DFT results

[r2SCAN] Ti2PdAu6 (C2/m): Au–Au nearest-neighbor distance = 2.76 angstrom, minimum Ti–Au interatomic distance = 2.80 angstrom, minimum Pd–Au interatomic distance = 2.82 angstrom
[r2SCAN+rVV10] Tl2PtI5 (Fmmm, orthorhombic): density of states at the Fermi level = 0.063 per eV per atom
[r2SCAN+rVV10] Rb3Ag2PbCl9 (P-3m1, trigonal): silver electric field gradient (Vzz) = -0.06 ×10²¹ V/m², (Vxx − Vyy)/Vzz at the Ag site = 0.00, lead electric field gradient (Vzz) = -0.53 ×10²¹ V/m², (Vxx − Vyy)/Vzz at the Pb site = 0.00
[r2SCAN] FeNi2Ge3 (Pnma, orthorhombic), (301) surface: surface energy σ = 1.43 J/m^2
[r2SCAN + SOC] Sr2ScAlSe5 (Cmc21, orthorhombic): S (undoped, 900 K) = -411 uV/K
[r2SCAN] Ca2Pd4SbAs3 (P-4m2, tetragonal): ρλ product along the least favorable axis = 19.0 ×10⁻¹⁶ Ω m²
[SevenNet-0 (machine-learned potential)] YZrSn (P4/nmm) (remark: without LO-TO splitting): maximum zone-center phonon frequency (no LO-TO splitting) = 120 cm-1
[r2SCAN] YbRhIn4 (Pmma, orthorhombic): mean atomic volume = 22.6 Å^3/atom
[r2SCAN] Y3As2S (P-3m1, trigonal): L* = 58, a* = 0.00, colour coordinate b* = -9, C* value in CIELAB color space = 9
[r2SCAN+rVV10] Zn2MnTe3 (P3m1, trigonal): elastic modulus c11 = 77.7 GPa, elastic modulus c12 = 33.6 GPa, elastic modulus c13 = 31.6 GPa, elastic modulus c33 = 87.6 GPa, elastic modulus c44 = 16.1 GPa, elastic modulus c14 = -6.0 GPa
[r2SCAN+U+rVV10] Fe3Sb2O4Br4 (Cmce, orthorhombic): antimony electric field gradient (Vzz) = -39.8 ×10²¹ V/m², (Vxx − Vyy)/Vzz at the Sb site = 0.53, magnitude of CQ(Sb) = 522 MHz, highest nuclear quadrupole resonance frequency of antimony = 149 MHz
[r2SCAN] SrIr2In3 (Cmcm, orthorhombic): Bader volume averaged over Sr sites = 20.0 Å³, Bader volume averaged over Ir sites = 24.8 Å³, Bader volume averaged over In sites = 21.3 Å³
[r2SCAN] Cs2ThPbSeS3 (Pm): lowest optical-branch frequency at the BZ center (negative for an imaginary mode) = 33.94 cm-1, relative permittivity εr (electronic contribution, averaged over directions) = 5.189, polarization-averaged long-wavelength refractive index = 2.278
[r2SCAN] Y6SnS4 (Cmcm, orthorhombic): L* = 71, a* = 5, colour coordinate b* = 4, C* value in CIELAB color space = 6
[r2SCAN] La4ZrN5 (I4, tetragonal): Drude plasma energy ħΩ_p = 2.77 eV, root mean square (RMS) electron velocity on the Fermi surface = 4.95 ×10⁵ m/s, ρ0 × λ = 32.7 ×10⁻¹⁶ Ω m², minimum plasma frequency = 2.56 eV, Drude plasma energy (maximum over directions) = 3.16 eV, ρλ along the most favorable axis = 24.4 ×10⁻¹⁶ Ω m²
[MEAM (force field)] titanium nitride (TiN), under biaxial strain of +1.2% in the (111) plane: strain energy Es = 4.222 meV/atom, direction-averaged in-plane stress σip (positive for tension) = 5.713 GPa